ZrSi/Ge(110) interface | r2SCAN with HSE06 band edges | n-type Schottky barrier height: 0.46 eV | p-type Schottky barrier height: 0.19 eV
a-BCH (atomic ratio B:C:H = 60:7:33, ρ = 1.481 g/cm³) | r2SCAN+rVV10 (remark: a learned potential made the glass; the alloy has partly unmixed) | isochoric specific heat capacity from harmonic phonons at 500 K: 2.07 J/(g K) | isochoric specific heat capacity from harmonic phonons at 600 K: 2.28 J/(g K)
W2HgZn3O8 [P1], +1.2% axial strain in the [001] direction | r²SCAN | lowest zone-center optical phonon frequency (negative if imaginary): 29.55 cm^-1 | one-third of the trace of the high-frequency dielectric tensor: 6.149 | long-wavelength refractive index n_∞ averaged over polarisation directions: 2.480
FeMnB [Pnma] | r²SCAN | elastic stiffness constant C11: 384 GPa | elastic stiffness constant C12: 160 GPa | elastic stiffness constant C13: 109 GPa | elastic stiffness constant C22: 316 GPa | elastic stiffness constant C23: 153 GPa | elastic stiffness constant C33: 414 GPa